hexagonal Y$_{2}$O$_{2}$S [P$\bar{3}$m1], N$_{\mathrm{O}}$ center
functional: r²SCAN with HSE06 band edges
remark: further charges may be stable
zero phonon line (electron capture at charge 0): 2.98 eV

ZrO2 [Pca21], Si on O's site, site 4a at 0.13 0.43 0.36
functional: r²SCAN with HSE06 band edges
remark: further charges may be stable
zero phonon line (hole capture at charge +2): 3.16 eV
relaxation energy (hole capture at charge +2): 1.07 eV
mean phonon energy (hole capture at charge +2): 58 meV
lower bound on the Huang Rhys factor (hole capture at charge +2): 18.4
classical barrier to nonradiative capture (hole capture at charge +2): 1.01 eV
emission peak if radiative (hole capture at charge +2): 2.09 eV

Ba3Si2As4 [C2/c], Si vacancy
functional: r²SCAN+rVV10 with HSE06 band edges
remark: further charges may be stable
zero phonon line (electron capture at charge +1): 0.71 eV
relaxation energy (electron capture at charge +1): 0.64 eV
mean phonon energy (electron capture at charge +1): 6 meV
lower bound on the Huang Rhys factor (electron capture at charge +1): 103.3
classical barrier to nonradiative capture (electron capture at charge +1): 0.00 eV

4H-SnS$_{2}$, S$_{\mathrm{i}}$ center
functional: r²SCAN+rVV10 with HSE06 band edges
remark: further charges may be stable
zero phonon line (electron capture at charge +1): 1.17 eV
relaxation energy (electron capture at charge +1): 0.45 eV
mean phonon energy (electron capture at charge +1): 28 meV
lower bound on the Huang Rhys factor (electron capture at charge +1): 16.2
classical barrier to nonradiative capture (electron capture at charge +1): 0.28 eV
emission peak if radiative (electron capture at charge +1): 0.72 eV

Mg3WN4 [Pmn21], N vacancy, site 2a at 0 0.14 0.6
functional: r²SCAN with HSE06 band edges
remark: further charges may be stable
zero phonon line (hole capture at charge 0): 3.22 eV
relaxation energy (hole capture at charge 0): 0.59 eV
mean phonon energy (hole capture at charge 0): 74 meV
lower bound on the Huang Rhys factor (hole capture at charge 0): 8.0
classical barrier to nonradiative capture (hole capture at charge 0): 2.96 eV
emission peak if radiative (hole capture at charge 0): 2.64 eV

Ba3Al(BO3)3 [R-3], N on O's site, site 18f at 0.03 0.89 0.13
functional: r²SCAN with HSE06 band edges
zero phonon line (electron capture at charge 0): 3.63 eV
relaxation energy (electron capture at charge 0): 1.48 eV
mean phonon energy (electron capture at charge 0): 74 meV
classical barrier to nonradiative capture (electron capture at charge 0): 0.78 eV
emission peak if radiative (electron capture at charge 0): 2.15 eV
emission width at 300 K (electron capture at charge 0): 0.82 eV

stannite ZnCu$_{2}$SiS$_{4}$ [I$\bar{4}$2m], V$_{\mathrm{Si}}$ center
functional: r²SCAN with HSE06 band edges
zero phonon line (hole capture at charge -2): 1.39 eV
relaxation energy (hole capture at charge -2): 0.08 eV
emission peak if radiative (hole capture at charge -2): 1.31 eV
emission width at 300 K (hole capture at charge -2): 0.15 eV

titanite-type TaAlCaO$_{5}$, V$_{\mathrm{O}}$ center, 8f site at (0.19, 0.44, 0.91)
functional: r²SCAN with HSE06 band edges
zero phonon line (hole capture at charge 0): 3.78 eV
relaxation energy (hole capture at charge 0): 1.34 eV
mean phonon energy (hole capture at charge 0): 64 meV
lower bound on the Huang Rhys factor (hole capture at charge 0): 21.0
classical barrier to nonradiative capture (hole capture at charge 0): 1.10 eV
emission peak if radiative (hole capture at charge 0): 2.43 eV

SrZnF4 [I41/a], S on F's site
functional: r²SCAN with HSE06 band edges
remark: further charges may be stable
zero phonon line (electron capture at charge 0): 3.87 eV
relaxation energy (electron capture at charge 0): 1.70 eV
mean phonon energy (electron capture at charge 0): 34 meV
lower bound on the Huang Rhys factor (electron capture at charge 0): 50.6
classical barrier to nonradiative capture (electron capture at charge 0): 0.70 eV
emission peak if radiative (electron capture at charge 0): 2.18 eV

triclinic CaGe$_{2}$O$_{5}$, Fe$_{\mathrm{Ge}}$ center, 1b position, fractional coordinates 0, 0, 0.5
functional: r²SCAN with HSE06 band edges
zero phonon line (hole capture at charge -1): 2.32 eV
relaxation energy (hole capture at charge -1): 0.90 eV
mean phonon energy (hole capture at charge -1): 78 meV
lower bound on the Huang Rhys factor (hole capture at charge -1): 11.6
classical barrier to nonradiative capture (hole capture at charge -1): 0.56 eV
emission peak if radiative (hole capture at charge -1): 1.42 eV

Be2TeSe [I-42d], Te vacancy
functional: r²SCAN with HSE06 band edges
zero phonon line (electron capture at charge +2): 1.49 eV
relaxation energy (electron capture at charge +2): 0.36 eV
mean phonon energy (electron capture at charge +2): 28 meV
lower bound on the Huang Rhys factor (electron capture at charge +2): 12.9
classical barrier to nonradiative capture (electron capture at charge +2): 0.88 eV
emission peak if radiative (electron capture at charge +2): 1.13 eV

Bi$_{2}$SrO$_{6}$ [P$\bar{3}$1m], Cr$_{\mathrm{Bi}}$ center
functional: r²SCAN with HSE06 band edges
zero phonon line (hole capture at charge 0): 1.59 eV
relaxation energy (hole capture at charge 0): 0.65 eV
mean phonon energy (hole capture at charge 0): 49 meV
lower bound on the Huang Rhys factor (hole capture at charge 0): 13.4
classical barrier to nonradiative capture (hole capture at charge 0): 0.33 eV
emission peak if radiative (hole capture at charge 0): 0.93 eV

olivine-type Mg$_{2}$GeS$_{4}$, N$_{\mathrm{S}}$ center, 4c site (0.41, 0.25, 0.28)
functional: r²SCAN with HSE06 band edges
zero phonon line (electron capture at charge 0): 2.63 eV
relaxation energy (electron capture at charge 0): 0.93 eV
mean phonon energy (electron capture at charge 0): 33 meV
lower bound on the Huang Rhys factor (electron capture at charge 0): 28.0
classical barrier to nonradiative capture (electron capture at charge 0): 0.78 eV
emission peak if radiative (electron capture at charge 0): 1.70 eV

TiZrPb$_{2}$O$_{6}$ [R3m], Fe$_{\mathrm{Ti}}$ center
functional: r²SCAN with HSE06 band edges
remark: further charges may be stable
zero phonon line (electron capture at charge +1): 2.90 eV
relaxation energy (electron capture at charge +1): 1.01 eV
mean phonon energy (electron capture at charge +1): 73 meV
emission peak if radiative (electron capture at charge +1): 1.89 eV
emission width at 300 K (electron capture at charge +1): 0.68 eV

Ba$_{6}$SrZrB$_{6}$O$_{18}$ [R$\bar{3}$], La$_{\mathrm{Ba}}$ center
functional: r²SCAN with HSE06 band edges
zero phonon line (hole capture at charge 0): 4.94 eV
relaxation energy (hole capture at charge 0): 1.22 eV
mean phonon energy (hole capture at charge 0): 72 meV
lower bound on the Huang Rhys factor (hole capture at charge 0): 16.9
classical barrier to nonradiative capture (hole capture at charge 0): 2.83 eV
emission peak if radiative (hole capture at charge 0): 3.72 eV

B-Ta2O5 [C2/c], interstitial N
functional: r²SCAN with HSE06 band edges
zero phonon line (hole capture at charge +2): 2.45 eV
relaxation energy (hole capture at charge +2): 2.02 eV
mean phonon energy (hole capture at charge +2): 48 meV
classical barrier to nonradiative capture (hole capture at charge +2): 0.02 eV

BaZnTe₂O₇ [Ama2, #40], S substitutional on O, on the 8c site with fractional coordinates (0.01, 0.14, 0.69)
functional: r²SCAN with HSE06 band edges
remark: further charges may be stable
zero phonon line (electron capture at charge +2): 1.82 eV
classical barrier to nonradiative capture (electron capture at charge +2): 0.01 eV

GeSe$_{2}$O$_{6}$ [Pa$\bar{3}$], N$_{\mathrm{O}}$ center
functional: r²SCAN with HSE06 band edges
zero phonon line (hole capture at charge -1): 2.58 eV
relaxation energy (hole capture at charge -1): 0.98 eV
mean phonon energy (hole capture at charge -1): 63 meV
lower bound on the Huang Rhys factor (hole capture at charge -1): 15.5
classical barrier to nonradiative capture (hole capture at charge -1): 0.66 eV
emission peak if radiative (hole capture at charge -1): 1.60 eV

V$_{2}$Te$_{2}$O$_{9}$ [P2$_{1}$/c], v$_{\mathrm{V}}$ center, atomic position 4e: 0.29, 0.54, 0.26
functional: r²SCAN with HSE06 band edges
zero phonon line (hole capture at charge -3): 1.62 eV
relaxation energy (hole capture at charge -3): 0.86 eV
classical barrier to nonradiative capture (hole capture at charge -3): 0.17 eV
emission peak if radiative (hole capture at charge -3): 0.76 eV

Cs2Te3 [Cmc21], interstitial H
functional: r²SCAN+rVV10 with HSE06 band edges
zero phonon line (hole capture at charge 0): 0.74 eV
relaxation energy (hole capture at charge 0): 0.24 eV
mean phonon energy (hole capture at charge 0): 17 meV
classical barrier to nonradiative capture (hole capture at charge 0): 0.26 eV
emission peak if radiative (hole capture at charge 0): 0.50 eV
emission width at 300 K (hole capture at charge 0): 0.27 eV

SnCdSbP [Cc], Ni$_{\mathrm{Sn}}$ center
functional: r²SCAN+rVV10 with HSE06 band edges
zero phonon line (electron capture at charge 0): 0.31 eV
relaxation energy (electron capture at charge 0): 0.09 eV
emission peak if radiative (electron capture at charge 0): 0.22 eV
emission width at 300 K (electron capture at charge 0): 0.16 eV

BeZnTe$_{2}$ [Pmn2$_{1}$], Zn$_{\mathrm{Te}}$ center, site 2a: 0 0.86 0.23
functional: r²SCAN+rVV10 with HSE06 band edges
zero phonon line (hole capture at charge -1): 1.34 eV
relaxation energy (hole capture at charge -1): 0.29 eV
mean phonon energy (hole capture at charge -1): 28 meV
classical barrier to nonradiative capture (hole capture at charge -1): 0.93 eV
emission peak if radiative (hole capture at charge -1): 1.05 eV
emission width at 300 K (hole capture at charge -1): 0.30 eV

α-quartz SiO$_{2}$, Cr$_{\mathrm{Si}}$ center
functional: r²SCAN with HSE06 band edges
zero phonon line (hole capture at charge -1): 5.07 eV
relaxation energy (hole capture at charge -1): 1.44 eV
mean phonon energy (hole capture at charge -1): 95 meV
classical barrier to nonradiative capture (hole capture at charge -1): 2.29 eV
emission peak if radiative (hole capture at charge -1): 3.63 eV
emission width at 300 K (hole capture at charge -1): 0.89 eV

La3Mo4O16F [P-1], O vacancy, site 2i at 0.45 0.83 0.0
functional: r²SCAN with HSE06 band edges
remark: further charges may be stable
zero phonon line (hole capture at charge +1): 3.40 eV
relaxation energy (hole capture at charge +1): 0.87 eV
mean phonon energy (hole capture at charge +1): 76 meV
classical barrier to nonradiative capture (hole capture at charge +1): 1.82 eV
emission peak if radiative (hole capture at charge +1): 2.52 eV
emission width at 300 K (hole capture at charge +1): 0.64 eV